Calculations on TiNb2RuN4 (Pmm2) with PBEsol yield a conventional cell volume of 85.01 Å³, a number of formula units Z of 1 and a volume per atom of 10.63 Å³.
With r²SCAN+rVV10, we obtain for orthorhombic LiAlF4 (lithium tetrafluoroaluminate) (#65) a unit-cell volume of 114.5 Å³ and a number of atoms in the cell of 12.